Calculated properties

formula & space group & theory & result \\
\hline
Sn$_2$CoNiSr & P4/nmm, no. 129 & DFT-PBEsol & volume of the unit cell 201.2 Å³; number of atoms in the cell 10 \\
C17Fe5NiO16 & P-1 & HSE06+D3 & unit-cell volume 1160 Å³; number of formula units Z 2 \\
KTaP2O6(P2O7) & P212121 & DFT-r2SCAN & unit-cell volume (Z = 4) 1075 Å³ \\
NbCo$_5$Ba$_6$O$_{17}$ & R3m, no. 160 & r2SCAN+U & unit cell volume (hexagonal axes, 87 atoms) 1202 Å³; volume per atom 13.82 Å³ \\
PtCoCd$_2$N & P4/mmm, no. 123 & PET-OMat-S (machine-learned potential) & unit cell volume 78.50 Å³; number of atoms in the cell 5 \\
Al$_2$Fe$_3$V & P$\bar{3}$m1, no. 164 & DFT-r2SCAN & volume of the conventional unit cell (Z = 1) 72.72 Å³ \\
TaZrC2 & R-3m & MACE-MPA-0 (machine-learned potential) & conventional cell volume (hexagonal axes) 289.9 Å³; number of formula units Z 6; volume per atom 12.08 Å³ \\
SnSrK$_2$Te$_4$ & I$\bar{4}$2m, no. 121 & DFT (LDA) & conventional cell volume 531.5 Å³; number of atoms in the cell 16 \\
Ga$_2$Zn$_2$O$_5$ & R3m, no. 160 & DFT (LDA) & unit cell volume (hexagonal axes, Z = 3) 287.0 Å³ \\
Ag$_3$Pd$_5$ & Cmmm, no. 65 & EAM (force field) & cell volume V (Z = 2) 246.9 Å³ \\
Ga3AlSb4 & P3m1 & DFT-PBEsol & unit cell volume 228.7 Å³; number of formula units Z 1; volume per atom 28.59 Å³ \\
Zn$_3$Sn & Pm$\bar{3}$m, no. 221 & OFR2 & cell volume 69.24 Å³; number of atoms in the cell 4 \\
Ge$_3$Si & R3m, no. 160 & PET-OMat-S (machine-learned potential) & volume of the unit cell (hexagonal axes) 274.5 Å³; number of formula units Z 3; volume per atom 22.87 Å³ \\
K$_2$PbSnGeSe$_4$ & Cm & DFT-PBEsol & unit cell volume (18 atoms) 515.4 Å³ \\
Pd2InGa & Fm-3m & DFT-r2SCAN & cell volume V 257.8 Å³; number of formula units Z 4; volume per atom 16.11 Å³ \\
Nb$_2$Mg$_2$S$_7$ & C2/m, no. 12 & DFT-r2SCAN & cell volume (Z = 2) 546.5 Å³; volume per atom 24.84 Å³ \\
Ta2RuB2 & P4/mbm & DFT-r2SCAN & unit cell volume (Z = 2) 117.7 Å³ \\
Ba(IO$_3$)$_2$·H$_2$O & C2/c, no. 15 & r2SCAN+D3 & cell volume V 704.2 Å³; number of atoms in the cell 48 \\
AuCsO$_2$ & Cmcm, no. 63 & HSE06+D3 & cell volume V (16 atoms) 366.1 Å³ \\
Al$_2$BN$_3$ & Amm2, no. 38 & rVV10 & unit cell volume (Z = 4) 281.3 Å³ \\
Sn$_3$Ge$_5$ & P3m1, no. 156 & GFN1-xTB (tight binding) & unit cell volume 436.3 Å³; number of formula units Z 2 \\
dolomite-type SrSn(BO3)2 & R-3 & r2SCAN+rVV10 & unit cell volume (hexagonal axes, Z = 3) 354.0 Å³ \\
YLiPCl & R3m, no. 160 & PET-MAD-S 1.6+D3(BJ) (machine-learned potential) & unit cell volume (hexagonal axes) 260.5 Å³; number of atoms in the cell 12 \\
CaLaSi & P63/mmc & DFT-r2SCAN & conventional cell volume 163.1 Å³; number of atoms in the cell 6 \\
Ba2Ru2ZnSb4 & I4mm & DFT-r2SCAN & unit cell volume 985.0 Å³; number of formula units Z 4 \\
C3H6N6O5 & P21/c & MACE-MPA-0+D3(BJ) (machine-learned potential) & unit cell volume 837.2 Å³; number of formula units Z 4 \\
graphite (carbon) & P6$_3$/mmc, no. 194 & optB88-vdW & volume of the unit cell 35.12 Å³; number of atoms in the cell 4 \\
Cu$_2$La$_2$O$_5$ & P$\bar{1}$, no. 2 & r2SCAN+U & unit cell volume (Z = 3) 349.9 Å³ \\
Fe$_3$MnN$_4$ & R3m, no. 160 & DFT-r2SCAN & unit cell volume (hexagonal axes) 260.6 Å³; number of atoms in the cell 24 \\
In$_2$NiRh & P4/mmm, no. 123 & MACE-MPA-0 (machine-learned potential) & unit-cell volume (Z = 1) 65.53 Å³; volume per atom 16.38 Å³ \\
MgCd3Se4 & Cm & DFT-r2SCAN & unit cell volume (16 atoms) 451.7 Å³ \\
InRh$_2$Y$_2$ & Immm, no. 71 & PET-OMat-S (machine-learned potential) & volume of the unit cell (Z = 2) 216.2 Å³ \\